KCu₂VS₄ [Ama2] was studied in r2SCAN, where its largest linear electro-optic coefficient equals 2.25 pm/V, its largest EO figure of merit n³r equals 31.0 pm/V and its maximum n³r/ε with ε along the applied field equals 3.46 pm/V.

CsAg2TlCl4 [P2/m] (on the lattice of CsK2TlCl4) was studied in HSE06, where its calculated energy band gap equals 3.84 eV.